According to DFT (PBEsol), Ti$_{2}$TaRu$_{3}$ [#123] has a lowest optical phonon at the zone centre (negative if imaginary) of 94.68 cm⁻¹, a resistivity from phonons at 300 K (in the basal plane) of 26.31 μΩ cm, a resistivity from phonons at 300 K (along c) of 33.78 μΩ cm, an electron-phonon coupling constant λ of 0.537 and an electrons' mean free path at 300 K of 8.979 nm. At the PET-OMat-S (machine-learned potential) level, HfN [#194] shows a lowest optical phonon at the zone centre (negative if imaginary) of 120.7 cm⁻¹.